Simulation summary

r2SCAN+D3(BJ) gives ordered In0.5Ga0.5Se (P3m1) a unit cell volume of 215.5 Å³ and a number of atoms in the cell of 8.
LDA gives BaNi2Sn2O7 (I4/mmm) (remark: not the ground state; doubtful) a unit cell volume (Z = 2) of 284.3 Å³.
r2SCAN gives CoTe2 (Pa-3) a unit cell volume (Z = 4) of 259.2 Å³ and a volume per atom of 21.60 Å³.
PBE gives Al3N2P (P3m1) a unit cell volume (6 atoms) of 81.32 Å³ and a volume per atom of 13.55 Å³.
r2SCAN+rVV10 predicts that InAlN2 (P3m1) has a unit cell volume of 51.36 Å³ and a number of formula units Z of 1.
PET-OMat-S (machine-learned potential) predicts that Sr2Au3Al4As (P-4m2) has a unit cell volume (10 atoms) of 217.2 Å³.
r2SCAN+rVV10 predicts that Tl2HgSnTe4 (I-42m) has a unit cell volume (Z = 2) of 520.8 Å³.
rev-vdW-DF2 predicts that zirconium silicon telluride (P4/nmm) has a unit cell volume (6 atoms) of 134.4 Å³ and a volume per atom of 22.40 Å³.
r2SCAN+rVV10 predicts that TlCuSe (P4/nmm) has a unit cell volume (Z = 2) of 133.9 Å³ and a volume per atom of 22.32 Å³.
r2SCAN predicts that Pd3Te2 (R32) has a unit cell volume (hexagonal axes) of 322.8 Å³, a number of formula units Z of 3 and a volume per atom of 21.52 Å³.
r2SCAN+D3(BJ) gives MgLiBi (F-43m) a unit cell volume of 267.0 Å³ and a number of atoms in the cell of 12.
PBEsol gives Cs4PtO4 (C2/m) a unit cell volume of 423.6 Å³, a number of formula units Z of 2 and a volume per atom of 23.53 Å³.
r2SCAN-L predicts that TiCuGa2 (P4/mmm) has a unit cell volume of 57.32 Å³ and a number of formula units Z of 1.
SevenNet-l3i5 (machine-learned potential) gives tritin tetranitride (I-43d) a unit cell volume (28 atoms) of 439.2 Å³.
r2SCANh predicts that mercury(II) sulfate (Pmn21) has a unit cell volume (12 atoms) of 152.9 Å³.
PET-OMat-S+D3(BJ) (machine-learned potential) predicts that B2 caesium iodide has a unit cell volume of 95.34 Å³, a number of atoms in the cell of 2 and a volume per atom of 47.67 Å³.
r2SCAN predicts that K6Cu2IBr3 (C2) has a unit cell volume (24 atoms) of 919.9 Å³ and a volume per atom of 38.33 Å³.
r2SCAN gives VMnAl (I4mm) a unit cell volume of 75.66 Å³ and a number of formula units Z of 2.
r2SCAN gives Gd2Pt6Cu2B (Amm2) a unit cell volume of 361.0 Å³, a number of atoms in the cell of 22 and a volume per atom of 16.41 Å³.
PBEsol predicts that LiMg2HgCd2 (Pmma) has a unit cell volume of 235.7 Å³ and a number of atoms in the cell of 12.
HSE12 predicts that Ba2Pd2Ag (C2/c) has a unit cell volume of 548.8 Å³ and a number of atoms in the cell of 20.
rev-vdW-DF2 gives TiMo3S6Te2 (P3m1) a unit cell volume of 236.1 Å³, a number of formula units Z of 1 and a volume per atom of 19.68 Å³.
PBEsol gives Mg4PtCu (I422) a unit cell volume (Z = 2) of 216.5 Å³ and a volume per atom of 18.04 Å³.
r2SCAN+rVV10 predicts that FrYS2 (P63/mmc) has a unit cell volume (8 atoms) of 235.0 Å³ and a volume per atom of 29.38 Å³.
PET-OMAD-S (machine-learned potential) gives ordered NbAs0.5P0.5 (Imm2) a unit cell volume of 131.1 Å³ and a number of atoms in the cell of 8.
r2SCAN predicts that Th2OsSi3 (Fmmm) has a unit cell volume (48 atoms) of 995.5 Å³.
MACE-MPA-0 (machine-learned potential) gives AuSn2 (Fm-3m) a unit cell volume (Z = 4) of 314.8 Å³.
r2SCAN+rVV10 gives α-titanium(II) oxide a unit cell volume (Z = 10) of 212.4 Å³.
PBEsol gives Co2Ag3Cu (P3m1) a unit cell volume of 83.47 Å³ and a number of atoms in the cell of 6.
PBEsol gives MgNiGa (P4/nmm) a unit cell volume (6 atoms) of 93.90 Å³ and a volume per atom of 15.65 Å³.
r2SCAN gives CaNiCu11 (C2/m) a unit cell volume of 334.4 Å³ and a number of atoms in the cell of 26.
r2SCAN+rVV10 gives C9H12N2O2S (P21) a unit cell volume (Z = 2) of 472.7 Å³.